formula  space group  case  theory  remark  result  measured
Fm-3m BaF2(110) on P4/nmm BaZrN2(001)  -  -  r²SCAN+rVV10 with HSE06 band edges  -  valence offset (film less substrate) -5.57 eV; conduction offset (film less substrate) 1.28 eV  -
tetragonal AlNi7Ca2P3  No. 119  -  r²SCAN  -  nearest neighbours (Ni–P) 2.18 Å; nearest neighbours (Ni–Al) 2.46 Å; nearest neighbours (Ni–Ni) 2.46 Å; nearest neighbours (Ca–P) 2.88 Å  -
monoclinic W2CuYbO8  No. 13  -  r²SCAN  -  states at the Fermi level 0.54 per eV per atom  -
monoclinic Al2Y4P  No. 12  -  r²SCAN  -  nearest neighbours (Al–Al) 2.69 Å; nearest neighbours (Y–P) 2.75 Å  -
hexagonal Mg3Ni2Y  No. 191  -  HSE  -  calculated band gap 0.00 eV  -
tetragonal CuPt5  No. 123  -  MS-PBEl  -  volume 14.3 Å³ per atom  -
monoclinic La4Ge2N  No. 11  -  r²SCAN  -  magnetisation 0.049 T; spin polarisation at Fermi level 31 %  -
triclinic Hg2CaCl6  No. 2  -  r²SCAN+rVV10  -  hole mass (at 9° from [1−10]) 0.77 m_e; hole mass (at 20° from [111]) 2.9 m_e; hole mass (at 6° from [11−1]) 6.3 m_e  -
orthorhombic LuCmSe3  No. 63  -  r²SCAN+rVV10  -  electron effective mass 0.57 electron masses  -
monoclinic PtSrBaO3  No. 12  -  r²SCAN  -  bulk over shear modulus 2.01; longitudinal sound speed 4.72 km/s; transverse sound speed 2.58 km/s; mean sound speed 2.88 km/s; Debye temperature 337 K; minimum lattice thermal conductivity 0.85 W/(m K)  -
R-diniobium pentoxide  -  -  r²SCANh  -  calculated least direct gap 4.26 eV; calculated band gap with spin-orbit coupling 3.60 eV; density 4.53 g/cm³; energy above competing phases -74 meV/atom  Nb2O5 (orthorhombic, Pbam): band gap = 3.5 eV; Nb2O5 (phase not stated): band gap = 3.4 eV (n-type), density = 4.7 g/cm³
monoclinic Al2GaScN4  No. 12  -  HSE  -  calculated band gap 3.12 eV  -
orthorhombic palladium monosilicide  -  biaxial ε∥ = -1%, (001) plane  optB88-vdW  -  density of states within about 0.2 eV of the Fermi level 0.285 states/eV per atom; energy relative to the unstrained cell 1.692 meV/atom; mean in-plane stress, positive in tension -1.815 GPa  -
monoclinic Pt3MoW  No. 12  -  r²SCAN  -  states at Fermi level with spin-orbit coupling 0.64 per eV per atom  -
tetragonal magnesium germanium diphosphide  No. 115  neutral P on the Ge site (PGe), relative to the pure elements, supercell of 32 atoms  optB88-vdW  doubtful: it includes the strain energy of another functional's geometry  formation energy 0.89 eV  -
tetragonal BPSe4  No. 82  -  r²SCAN  -  mean Bader charge (B) 0.80 e; mean Bader charge (P) 0.45 e; mean Bader charge (Se) -0.31 e  -
monoclinic Sc3In2N5  No. 12  -  PET-OMAD-S (machine-learned potential)  -  volume 11.7 Å³ per atom  -
HfZr2Pd4As4  Pm  -  r²SCAN  -  formation energy -0.91 eV per atom  -
orthorhombic SnAlGaTa5  No. 69  -  r²SCAN  -  states at the Fermi level 0.58 per eV per atom  -
hexagonal Al3CuCa2  No. 194  -  r²SCAN  -  absorption of a small sphere in water (400 to 700 nm) 16 μm²/μm³; absorption of a small sphere in water (700 to 1350 nm) 5.2 μm²/μm³  -
orthorhombic Sc2S2Te  No. 71  -  GGA-PBEsol  -  lowest optical phonon at the zone centre (negative if imaginary) 48.97 cm⁻¹  -
amorphous TiO2  -  Br on O's site  HSE  this method failed its lab check; a learned potential made the glass  standard deviation over sites of the transition level above valence band (+1/0) 0.17 eV  -
monoclinic Hf8C2N3  No. 12  -  r²SCAN  -  absorption of a small sphere in water (400 to 700 nm) 17 μm²/μm³; absorption of a small sphere in water (700 to 1350 nm) 6.5 μm²/μm³  -
D03 Fe3Ga  Fm-3m  -  r²SCAN  -  formation energy -0.06 eV per atom  -